Calculated properties

Within r²SCAN+rVV10, NaPbYCl6 (space group P-31c) is found to have an E_above_hull of 26 meV atom⁻¹, a cohesion energy of 3.97 eV/atom, a mass density of 3.49 g/cc and an energy of formation including the spin-orbit interaction of -2.106 eV/atom.

KNH2SeO3 (space group P21/c) was studied in r²SCAN+rVV10, where its E_above_hull equals 237 meV atom⁻¹, its cohesion energy equals 3.58 eV/atom and its mass density equals 2.89 g/cc.

Within r²SCAN+rVV10, C9H4CoN2O4 (space group P21/c) is found to have an E_above_hull of 174 meV atom⁻¹, a cohesion energy of 5.65 eV/atom and a mass density of 2.27 g/cc.

Within r2SCAN meta-GGA, Na3Mg2NpS6 (space group C2/m) is found to have an E_above_hull of 19 meV atom⁻¹, a cohesion energy of 3.97 eV/atom, a mass density of 3.67 g/cc and an energy of formation including the spin-orbit interaction of -1.584 eV/atom.

Rb2Tl3AgBr6 (space group C2/m) was studied in r²SCAN+rVV10, where its E_above_hull equals 48 meV atom⁻¹, its cohesion energy equals 2.90 eV/atom, its mass density equals 5.50 g/cc and its energy of formation including the spin-orbit interaction equals -1.126 eV/atom.

Within r²SCAN+rVV10, Cs2HgIn2Br6 (space group P-1) is found to have an E_above_hull of 79 meV atom⁻¹, a cohesion energy of 2.73 eV/atom, a mass density of 4.80 g/cc and an energy of formation including the spin-orbit interaction of -1.218 eV/atom.

KHgTlTe (space group F-43m) was studied in r²SCAN+rVV10, where its E_above_hull equals 33 meV atom⁻¹, its cohesion energy equals 2.19 eV/atom, its mass density equals 7.27 g/cc and its energy of formation including the spin-orbit interaction equals -0.521 eV/atom.

Within r2SCAN meta-GGA, GdCuSnSe3 (space group Cmcm) is found to have an E_above_hull of 43 meV atom⁻¹, a cohesion energy of 4.18 eV/atom, a mass density of 6.60 g/cc and an energy of formation including the spin-orbit interaction of -1.048 eV/atom.

strontium gallate (SrGa2O4) (space group P21/c) was studied in r2SCAN meta-GGA, where its E_above_hull equals 0.0 meV atom⁻¹, its cohesion energy equals 5.15 eV/atom and its mass density equals 4.89 g/cc.

Within r2SCAN meta-GGA, Cd4Al6O12Se (space group I-43m) is found to have an E_above_hull of 0.0 meV atom⁻¹, a cohesion energy of 5.28 eV/atom and a mass density of 4.16 g/cc.

Within r2SCAN meta-GGA, Tl2AcMnO6 (space group P1) is found to have an E_above_hull of 195 meV atom⁻¹, a cohesion energy of 4.53 eV/atom, a mass density of 8.73 g/cc and an energy of formation including the spin-orbit interaction of -1.717 eV/atom.

Sr3SiAs4 (space group Pnma) was studied in r²SCAN+rVV10, where its E_above_hull equals 47 meV atom⁻¹, its cohesion energy equals 3.89 eV/atom and its mass density equals 4.62 g/cc.